Simulation summary

Cs2InNpBr6 [Pmmn] by r2SCAN+U → opposite-spin valence band edge below the VBM 0.56 eV, E$_{CBM}$(opposite spin) − E$_{CBM}$ 0.43 eV
ZrAs2O7 [P21/c] by r²SCAN → elastic constant C$_{44}$ 35.1 GPa, elastic constant C$_{55}$ 23.5 GPa, elastic constant C$_{66}$ 33.6 GPa, elastic constant C$_{15}$ 2.9 GPa, elastic constant C$_{25}$ -5.2 GPa, elastic constant C$_{35}$ 8.0 GPa
VCrAlC [P-3m1] by r²SCAN → Fermi-level density of states 0.66 per eV per atom
RuGa$_{3}$ [P4$_{2}$/mnm] by r²SCAN → bulk modulus K 123 GPa
Na$_{3}$BiSe$_{4}$ [I-42m] by LDA → harmonic mean of the directional hole effective masses 1.516 m_e
Hg$_{2}$AsP$_{3}$ [P2$_{1}$] by r2SCAN+rVV10 → crystal density 6.65 g/cm³, energy relative to competing phases 26 meV per atom, cohesive energy 2.50 eV atom⁻¹
Cs$_{3}$V$_{5}$O$_{14}$ [P31m] by r²SCAN → shear modulus G 21.2 GPa, Young's modulus (Y) 54.3 GPa, Poisson's ratio σ 0.28, crystal density 3.80 g/cm³, bulk modulus B 29.7 GPa, universal elastic anisotropy index 1.8
HoReB$_{4}$ [Pbam] by r²SCAN → imaginary part of the interband dielectric function at 3 eV 13, imaginary part of the interband dielectric function at 5 eV 11